DFT results

| Crystal | Symmetry | Theory | Transport spin polarisation Pt (negative for minority spin) [%] | Lowest plasma frequency ωp along any direction [eV] | Plasma frequency maximized over polarization directions [eV] | Resistivity–mean free path product [10⁻¹⁶ Ω m²] | Resistivity times electron mean free path along the axis where the product is smallest [10⁻¹⁶ Ω m²] | ρλ along the worst axis [10⁻¹⁶ Ω m²] |
|---|---|---|---|---|---|---|---|---|
| cubic TaRu3 | Pm-3m | DFT-r2SCAN | 0.00 | 7.90 | 7.90 | 5.0 | 5.0 | 5.0 |